Calculated properties

FePdCu2 (P4mm) / r²SCAN / frequency of the lowest Γ-point optical mode (negative values denote imaginary frequencies): 115.5 1/cm
Bi2Se3 (P-3m1) / r2SCAN+rVV10 / average on-site harmonic force constant for bismuth: 88 N/m / average on-site harmonic force constant for selenium: 74 N/m
Pt12AuSb3 (P4/mmm) / r²SCAN / platinum 5d occupation number per atom: 9.1 / occupied Pt 5d band center relative to the Fermi level: -3.43 eV / gold 5d occupation number per atom: 9.7 / occupied Au 5d band center relative to the Fermi level: -4.25 eV / antimony 5s occupation number per atom: 1.7 / occupied Sb 5s band center relative to the Fermi level: -10.46 eV
As2S15 (C2/c), sulfur-site phosphorus (P_S) / r2SCAN+rVV10, against HSE06's band edges / defect donor level below the conduction band edge: 2.42 eV / defect acceptor level above the valence band edge: 1.52 eV / min(ET − EV, EC − ET) for the deepest defect level: 1.22 eV